When tetragonal Li4UO5 (101) (space group No. 87) (top layer Li, then O, from the bulk band edges) is calculated with r2SCAN, the surface ionization energy is 5.25 eV. We ran r2SCAN+U on monoclinic SrFeP2O7 (001) (space group No. 14) (top layer O, then Sr, from the bulk band edges) and found that its surface ionization energy is 5.48 eV. When hexagonal CrN2 (10-10) (space group No. 194) (top layer Cr, then 4 N, from the bulk band edges) is calculated with r2SCAN, the surface ionization energy is 4.26 eV. We ran HSE06 on hexagonal HoHSe (11-22) (space group No. 187) (top layer HoHSe, then HoHSe, from the bulk band edges) (remark: 4f levels left out) and found that its surface ionization energy is 4.48 eV. When wurtzite-derived Zn2PN3 (100) (top layer Zn, then N, from the bulk band edges) is calculated with HSE06, the surface ionization energy is 5.92 eV. We ran HSE06 on cubic antiperovskite Sr3BiN (100) (top layer a half-occupied layer of Sr2N, then SrBi, from the bulk band edges) and found that its surface ionization energy is 2.17 eV. We ran r2SCAN on trigonal SrCaCu2As2 (10-11) (space group No. 164) (top layer a half-occupied layer of Ca, then Cu, from the bulk band edges) and found that its surface ionization energy is 2.28 eV. When monoclinic HfO2 (001) (space group No. 12) is calculated with r2SCAN, the surface ionization energy is 6.76 eV. We ran HSE06 on orthorhombic Ge4TeSe3 (110) (space group No. 31) (top layer GeSe, then Ge, from the bulk band edges) and found that its surface ionization energy is 4.75 eV. When the (110) surface of MgZn3Te4 (space group I-42m) (ending in Zn2Te over Te, from the bulk band edges) is calculated with r2SCAN+rVV10, the surface ionization energy is 5.65 eV. We ran HSE06 on the (001) surface of Zr2FePdBi2 (space group I-42d) (ending in Zr2Bi2 over FePd, from the bulk band edges) and found that its surface ionization energy is 4.09 eV. We ran r2SCAN on monoclinic RbLu7Ga6Si2O24 (10-1) (space group No. 5) and found that its surface ionization energy is 6.24 eV. We ran r2SCAN on triclinic Nd4PdO7 (114) (space group No. 2) (top layer O, then Nd4PdO5, from the bulk band edges) (remark: 4f levels left out) and found that its surface ionization energy is 4.37 eV. We ran HSE06 on Zn2SiO4-IV (001) (top layer 2 O, then Zn, from the bulk band edges) and found that its surface ionization energy is 8.48 eV. We ran HSE06 on a (010) film of Sr2FeTaO6 (about 11 Å thick, with S for the outermost O) (remark: doubtful: the result may owe much to the strain of another method's geometry) and found that its ionization potential is 6.94 eV. When monoclinic SnAs (20-1) (space group No. 12) is calculated with r2SCAN, the surface ionization energy is 5.17 eV. When the (110) surface of ZrNH (space group F-43m) (3.5 Å film) is calculated with HISS, the surface ionization energy is 5.81 eV. When orthorhombic LiMnP (110) (space group No. 55) is calculated with r2SCAN, the surface ionization energy is 2.87 eV. We ran HSE06 on orthorhombic TiSi2C3 (010) (space group No. 44) (9.6 Å film) and found that its surface ionization energy is 6.05 eV. When orthorhombic Ba3Sc(CO3)F7 (010) (space group No. 63) (top layer Sc, then 4 F and 2 Ba, from the bulk band edges) is calculated with r2SCAN, the surface ionization energy is 6.01 eV. We ran HSE06 on the (101) surface of Cs2MgCl4 (space group Pnma) (ending in 2 Cl over Cs and Cl, from the bulk band edges) and found that its surface ionization energy is 7.70 eV. When orthorhombic Cs2LiVO4 (010) (space group No. 36) (top layer Cs, then Cs and O, from the bulk band edges) is calculated with HSE06, the surface ionization energy is 4.93 eV. We ran r2SCAN on tetragonal Cu4TiS4 (102) (space group No. 121) (top layer Cu4TiS4, then Cu4TiS4, from the bulk band edges) and found that its surface ionization energy is 5.17 eV. We ran r2SCAN+rVV10 on orthorhombic MgIn2GeN4 (110) (space group No. 31) and found that its surface ionization energy is 5.02 eV.